{"formula": "TlCd(NO2)3", "sg": "#146", "case": "Tl_i, in equilibrium with the competing phases the host would decompose into", "xc": "r²SCAN with HSE06 band edges", "E_f(q = +1, E_F = E_VBM) [eV]": 0.93, "E_f(q = 0, E_F = E_VBM) [eV]": 3.44}